crystal  space group  theory  remark  energy per atom referenced to the I4/mmm structure [meV per atom]
NbSn  Pm-3m  r²SCAN+rVV10  doubtful: it includes the strain energy of another functional's geometry  178.8